crystal; symmetry; method; result
CrGa2S4; P-1; r2SCAN+rVV10; magnetization M 0.0 μB/atom
Ca8SrSb6; R-3; r2SCAN + spin-orbit coupling; "ratio of a-axis electrical conductivity to relaxation time at 900 K without doping 0.0022 ×10¹⁸ per Ω m s; ratio of c-axis electrical conductivity to relaxation time at 900 K without doping 0.0053 ×10¹⁸ per Ω m s"